Simulation summary

According to DFT-PBEsol, MgB (space group R-3m, rhombohedral) has a unit cell volume (hexagonal axes, 12 atoms) of 150.4 Å³ and a volume per atom of 12.54 Å³.

According to DFT-PBEsol, Ba₂TiTaO₆ (space group Fm-3m, cubic) has a unit-cell volume of 521.7 Å³ and a number of atoms in the cell of 40.